Q: What does rMS-RPBEl give for double perovskite Ca₂CoTeO₆ (remark: other calculations of this phase find no net moment)?
A: The net magnetic moment is 3.0 μB/formula unit.

Task: estimate the r2SCAN+U result for orthorhombic LiCrGeO₄ in Pmc2₁.
Answer: magnetic moment 0.00 μB/formula unit

Task: estimate the r2SCAN+rVV10 result for triclinic Ag₂HgGeTeS₃ in P1.
Answer: net magnetic moment 0.00 μB per formula unit

Task: estimate the r2SCAN meta-GGA result for tetragonal SrPdSn₂Bi in I4mm.
Answer: total magnetic moment per formula unit 0.00 μB

Q: What does DFT (PBE) give for cubic TiTaFe₂ in Fm-3m?
A: The total magnetic moment is 0.81 μB/formula unit.

Q: What does r2SCAN+rVV10 give for Cs2AmCl8 in C2/m?
A: The magnetic moment per formula unit is 0.00 μB.

Q: What does r2SCAN meta-GGA give for monoclinic In₃₂Te₁₅S₃₁Cl₂ in Cm?
A: The total moment μ_tot is 0.00 μB per formula unit.

Q: What does r2SCAN+SOC give for inverse Heusler Fe₂CoGe?
A: The net moment per formula unit is 5.68 μB.

Task: estimate the HSE06 hybrid DFT result for LiCa3OsO6 in R-3c (remark: in its own antiferromagnetic order).
Answer: magnetic moment 0.00 μB per formula unit

Task: estimate the r2SCAN meta-GGA result for monoclinic BiCd₂SbO₆ in P2₁.
Answer: net magnetic moment 0.00 μB/formula unit

Q: What does r2SCAN+U give for triclinic K₄Fe(P₃O₉)₂·4H₂O in P-1 (remark: the magnetic order is undecided)?
A: The net moment is 4.00 μB/formula unit.

Q: What does r2SCAN+D4 give for monoclinic Ti₄Nb₂Te₆Se₃ in Cm?
A: The magnetic moment per formula unit is 3.57 μB.

Q: What does r2SCAN+U give for monoclinic Fe₃SbAs₂O₁₂ in P2/c?
A: The net moment is 0.00 μB/formula unit.

Task: estimate the BEEF-vdW result for cubic Mn₂CoMg in F-43m (remark: doubtful; another spin order may be lower).
Answer: magnetic moment 1.03 μB per formula unit

Q: What does r2SCAN+rVV10 give for rhombohedral NaBi₂USe₆ in R3?
A: The total spin moment per formula unit is 1.0 μB.

Task: estimate the WC result for tetragonal Pb₂FeO₂F₂ in I4/mmm (remark: another spin order may be lower).
Answer: total spin moment 3.40 μB per formula unit